Computed values

Fe3O4 (Amm2), Be substituting for Fe (site 1 of 2), 1 in 18 by r2SCAN (remark: doubtful: a label or description may not fit the structure that was computed) → mean distance from the doped site to its 6 nearest neighbours 2.001 Å